Simulation summary

Task: estimate the PBE result for tetragonal DyFe₄Ni₅Au₂ (P4/mbm, no. 127).
Answer: unit cell volume (24 atoms) 327.6 Å³

Task: estimate the WC result for tetragonal Ba₂SrAg (P4/mmm, no. 123).
Answer: unit cell volume 174.1 Å³ and number of atoms in the cell 4